Simulation summary

Th₂NAsO in P3m1, No. 156 by PBEsol => unit-cell volume (Z = 1) 96.82 Å³
Sn₃GeSi in R3m, No. 160 by LDA => unit-cell volume (hexagonal axes) 862.3 Å³, number of formula units Z 6
scandia in R3̄, No. 148 by r2SCAN => unit-cell volume (hexagonal axes) 716.4 Å³, number of formula units Z 12
Nb₂Ta₂C₅ in Cm, No. 8 by PBEsol => unit-cell volume (Z = 2) 213.1 Å³, volume per atom 11.84 Å³
Na in Im-3m by PET-OMAD-S (machine-learned potential) => unit-cell volume 72.48 Å³, number of atoms in the cell 2
AlZnSbTe in Pmn2₁, No. 31 by r2SCAN+rVV10 => unit-cell volume (Z = 2) 229.3 Å³
SnPb₃Se₂Te₂ in Cm, No. 8 by r2SCAN => unit-cell volume 507.5 Å³, number of atoms in the cell 16
Zr₂N₂Te in P6₃/mmc, No. 194 by r2SCAN => unit-cell volume (Z = 2) 167.5 Å³, volume per atom 16.75 Å³
V₃O₁₀As in P4̄m2, No. 115 by r2SCAN+U => unit-cell volume 178.9 Å³, number of formula units Z 1, volume per atom 12.78 Å³
SrEuO₂ in P2/m, No. 10 by PET-OMat-S (machine-learned potential) => unit-cell volume (12 atoms) 204.3 Å³
Sc7In in Fm-3m by AM05 => unit-cell volume (Z = 4) 746.9 Å³
Te₂Se in R3m, No. 160 by r2SCAN+D4 => unit-cell volume (hexagonal axes) 280.2 Å³, number of formula units Z 3, volume per atom 31.13 Å³
GaAlIn₆P₂Sb₆ in Imm2, No. 44 by PBEsol => unit-cell volume (32 atoms) 984.7 Å³
ZnSe in P3m1 by Stillinger-Weber (force field) => unit-cell volume (Z = 8) 364.4 Å³, volume per atom 22.77 Å³
C₁₄H₂₄Sn₂ in C2/m, No. 12 by rVV10 => unit-cell volume 855.6 Å³, number of atoms in the cell 80, volume per atom 10.69 Å³
Cd₃MgSi₄P₈ in Cc, No. 9 by HSEsol => unit-cell volume 1329 Å³, number of atoms in the cell 64
Sn₂ZnCaLi₄ in R3̄m, No. 166 by vdW-DF-cx => unit-cell volume (hexagonal axes) 466.0 Å³, number of formula units Z 3
Ag₃Sr₄As₃I₂ in R3m, No. 160 by PBEsol => unit-cell volume (hexagonal axes, Z = 3) 1041 Å³
orthorhombic yttrium orthoferrite by vdW-DF3-opt2 => unit-cell volume (20 atoms) 223.0 Å³
SnSi₇ in Cmm2, No. 35 by PET-MAD-S 1.6 (machine-learned potential) => unit-cell volume 368.3 Å³, number of formula units Z 2
AgAu in Imma, No. 74 by PET-OMat-S (machine-learned potential) => unit-cell volume 285.1 Å³, number of formula units Z 8
PdK₂C₂ in P3̄m1, No. 164 by r2SCAN => unit-cell volume 119.1 Å³, number of atoms in the cell 5, volume per atom 23.82 Å³
Rh₃Hf₂Y in P4/mmm, No. 123 by PET-OMAD-S (machine-learned potential) => unit-cell volume 107.0 Å³, number of atoms in the cell 6
Na₃ScB₂O₆ in P1̄, No. 2 by r2SCAN => unit-cell volume (12 atoms) 132.4 Å³
CuAcO₃ in Pm3̄m, No. 221 by r2SCAN => unit-cell volume (5 atoms) 59.95 Å³
defect chalcopyrite Al₂HgTe₄ by r2SCAN+rVV10 => unit-cell volume (14 atoms) 451.6 Å³, volume per atom 32.26 Å³
Ag₈Ca₃Sr in Cm, No. 8 by LDA => unit-cell volume (24 atoms) 525.3 Å³
B82-AlZr₂ in P6₃/mmc, No. 194 by SCAN+rVV10 => unit-cell volume 122.1 Å³, number of formula units Z 2, volume per atom 20.35 Å³
Al2TeSe in R3m by LDA => unit-cell volume (hexagonal axes) 322.8 Å³, number of formula units Z 3
green phase Er211 by r2SCAN0 => unit-cell volume 472.7 Å³, number of formula units Z 4
magnesium sulphide in Pm3̄n, No. 223 by r2SCAN => unit-cell volume 335.0 Å³, number of atoms in the cell 12, volume per atom 27.92 Å³
Hf3Fe4Ge4 in Immm by LDA => unit-cell volume 308.4 Å³, number of atoms in the cell 22